First-principles data

- F3 H4 N1 O1 Ti1 (Pma2): r2SCAN+rVV10 density of states effective mass of holes 6.1 m_0, effective density of states at the valence band edge at 300 K 3.8e+20 per cm³, E(VB) − E(VB−1) 0.02 eV
- C2H4N3O4PZn (Pca2_1): r2SCAN+rVV10 density of states effective mass of holes 8.5 m_0, effective density of states at the valence band edge at 300 K 6.2e+20 per cm³, E(VB) − E(VB−1) 0.00 eV
- Nb1 P2 S8 (Cmce): r2SCAN+rVV10 density of states effective mass of holes 12 m_0, effective density of states at the valence band edge at 300 K 1e+21 per cm³, E(VB) − E(VB−1) 0.00 eV
- C14H14AgN5O3 (P2/c): r2SCAN+rVV10 density of states effective mass of holes 8.6 m_0, effective density of states at the valence band edge at 300 K 6.3e+20 per cm³, E(VB) − E(VB−1) 0.00 eV
- β-Zn2(SeO3)Cl2: r2SCAN+rVV10 density of states effective mass of holes 7.1 m_0, effective density of states at the valence band edge at 300 K 4.7e+20 per cm³, E(VB) − E(VB−1) 0.00 eV
- AuAlS2 (gold aluminum sulfide) (Cmme): r2SCAN+rVV10 density of states effective mass of holes 2.5 m_0, effective density of states at the valence band edge at 300 K 1e+20 per cm³, E(VB) − E(VB−1) 0.20 eV
- AuAt (C2/m): r2SCAN+rVV10 density of states effective mass of holes 0.79 m_0, effective density of states at the valence band edge at 300 K 1.8e+19 per cm³, E(VB) − E(VB−1) 1.16 eV
- orthorhombic CuGeO3 (Pmma): DFT-r2SCAN density of states effective mass of holes 6.6 m_0, effective density of states at the valence band edge at 300 K 4.3e+20 per cm³, splitting between the top valence band and the next same-spin band 0.00 eV
- LiWBr6 (C2/m): r2SCAN+U+rVV10 density of states effective mass of holes 7.3 m_0, effective density of states at the valence band edge at 300 K 5e+20 per cm³, splitting between the top valence band and the next same-spin band 0.06 eV
- SrCaI4 (strontium calcium iodide) (P2/m): r2SCAN+rVV10 density of states effective mass of holes 1.1 m_0, effective density of states at the valence band edge at 300 K 3.1e+19 per cm³, E(VB) − E(VB−1) 0.20 eV
- Br2 Cd1 O2 Sn2 (C2/m): r2SCAN+rVV10 density of states effective mass of holes 4.0 m_0, effective density of states at the valence band edge at 300 K 2e+20 per cm³, E(VB) − E(VB−1) 0.51 eV
- Bi4Te5S (Cm): r2SCAN+rVV10 density of states effective mass of holes 0.26 m_0, effective density of states at the valence band edge at 300 K 3.3e+18 per cm³, E(VB) − E(VB−1) 0.65 eV
- C8H12N2NiO4S2 (P2_1): r2SCAN+rVV10 density of states effective mass of holes 2.8 m_0, effective density of states at the valence band edge at 300 K 1.2e+20 per cm³, splitting between the top valence band and the next same-spin band 0.00 eV, energy distance to the opposite-spin VBM 0.41 eV
- C14H8N2O6U (P-1): r2SCAN+rVV10 density of states effective mass of holes 12 m_0, effective density of states at the valence band edge at 300 K 1e+21 per cm³, E(VB) − E(VB−1) 0.42 eV
- Cl8 H2 Rb1 Sb1 (P-1): r2SCAN+rVV10 density of states effective mass of holes 4.4 m_0, effective density of states at the valence band edge at 300 K 2.3e+20 per cm³, E(VB) − E(VB−1) 0.18 eV
- NbOF3 (niobium oxytrifluoride) (Immm): r2SCAN+rVV10 density of states effective mass of holes 15 m_0, effective density of states at the valence band edge at 300 K 1.5e+21 per cm³, E(VB) − E(VB−1) 0.03 eV
- Br1 I1 Nb1 O1 (C2): r2SCAN+rVV10 density of states effective mass of holes 7.1 m_0, effective density of states at the valence band edge at 300 K 4.7e+20 per cm³, E(VB) − E(VB−1) 0.16 eV
- C8H6Br2CdN4 (Cmcm): r2SCAN+rVV10 density of states effective mass of holes 3.7 m_0, effective density of states at the valence band edge at 300 K 1.8e+20 per cm³, E(VB) − E(VB−1) 0.08 eV